Calculated properties

r²SCAN run on Zn(OH)2 (P212121) finished: magnetic moment = 0.00 μB/formula unit
r²SCAN run on cubic AgAlCr4Se8 (#216) finished: total magnetic moment per formula unit = 12.00 μB
r²SCAN run on cubic TmSb (#225) (remark: 4f moments left out) finished: magnetic moment = 0.00 μB per formula unit
r²SCAN run on monoclinic Fe2SSe (#11) finished: magnetic moment per formula unit = 0.02 μB
r²SCAN+rVV10 run on orthorhombic LiRa2PO2N2 (#36) finished: total spin moment = 0.00 μB/formula unit
GGA-PBEsol run on cubic Fe3Pb (#225) (remark: another spin order may be lower) finished: net magnetic moment = 6.63 μB/formula unit
r²SCAN+rVV10 run on LaIr3B2 (P6/mmm) finished: total spin moment = 0.00 μB per formula unit
r²SCAN run on trigonal Pd4GaAl5 (#164) finished: net moment per formula unit = 0.00 μB
r²SCAN+D3 run on tetragonal Gd2CuO4 (#139) (remark: in its own antiferromagnetic order) finished: net magnetic moment per formula unit = 0.00 μB
r²SCAN+rVV10 run on monoclinic Na2IrO4 (#14) (remark: the magnetic order is undecided) finished: magnetic moment per formula unit = 0.00 μB
r²SCAN+rVV10 run on triclinic Cu2TaO4 (#2) finished: total magnetic moment = 0.00 μB per formula unit
r²SCAN run on tetragonal Zr4CuAs (#97) finished: total spin moment = 0.00 μB per formula unit
PBE+U run on orthorhombic K2CaFeF7 (#74) (remark: another spin order may be lower) finished: net moment per formula unit = 5.00 μB
HSE run on monoclinic YTa3O9 (#11) finished: net moment = 0.00 μB/formula unit
r²SCAN run on Sc2TlGa5 (Cmmm) finished: net moment = 0.00 μB per formula unit
r²SCAN run on InSiAsO6 (P312) finished: magnetic moment = 0.00 μB per formula unit
r²SCAN+rVV10 run on IrV2O7 (Pnna) finished: magnetic moment = 0.00 μB/formula unit
r²SCAN run on monoclinic PrZn3MnN4 (#11) (remark: 4f moments left out) finished: net moment = 0.00 μB/formula unit
HSE06+D3 run on K2BaSb2 (R-3m) finished: total magnetic moment per formula unit = 0.00 μB
r²SCAN run on orthorhombic CsCuTiSe3 (#36) finished: net moment per formula unit = 0.00 μB
r²SCAN run on tetragonal Sr2AgCd2V3O12 (#142) finished: net magnetic moment per formula unit = 0.00 μB
rSCAN run on rhombohedral BaLa2FeO6 (#148) (remark: another spin order may be lower) finished: net magnetic moment per formula unit = 2.0 μB
r²SCAN run on tetragonal K2Pd4P3 (#119) finished: total magnetic moment per formula unit = 0.00 μB
r²SCAN run on trigonal Na4Mg4GaAl3H24 (#163) finished: magnetic moment = 0.00 μB per formula unit
GGA-PBEsol run on trigonal Zr3S2Cl6 (#164) finished: magnetic moment = 0.00 μB per formula unit
r²SCAN run on trigonal Sc10Sn6N (#162) finished: net moment = 0.00 μB per formula unit
r²SCAN run on monoclinic Dy2PdGe (#11) (remark: 4f moments left out) finished: total magnetic moment per formula unit = 0.00 μB
r²SCAN run on tetragonal SrTiC (#84) finished: total magnetic moment per formula unit = 0.00 μB
RPBE run on rutile-type NiF2 (remark: in its own antiferromagnetic order) finished: total magnetic moment = 0.00 μB per formula unit
r²SCANh run on cubic TiIrZnAl (#216) finished: magnetic moment per formula unit = 0.00 μB
HSE run on tetragonal KTlSe2 (#140) finished: total magnetic moment = 0.00 μB/formula unit
DFT-LDA run on tetragonal LaNiIrGaGe (#129) finished: total spin moment = 0.00 μB/formula unit